Calculations on CdCu3SnSiO8 (R3m) with PBEsol yield a volume of the unit cell (hexagonal axes) of 470.3 Å³ and a number of atoms in the cell of 42.

With SevenNet-l3i5 (machine-learned potential), we obtain for Al6PN5 (Cm) a volume of the unit cell of 284.5 Å³ and a number of formula units Z of 2.

Calculations on InFeRh4Al2 (P4/mmm) with N12 (remark: not the ground state) yield a volume of the unit cell (8 atoms) of 111.8 Å³.

Calculations on CaMgCdAs2 (P3m1) with r2SCAN yield a volume of the unit cell of 118.6 Å³ and a number of atoms in the cell of 5.